First-principles data

Q: What does r2SCAN+rVV10 give for P-6m2 WN(10-12) on Im-3m W(110), fit 3?
A: The shortest interfacial contact distance is 2.51 Å.

Task: estimate the r2SCAN with hybrid band edges result for an amorphous ZnZrO₃/4H-SiC stack (remark: a learned potential made the glass).
Answer: ΔEv (barrier for holes) 1.808 eV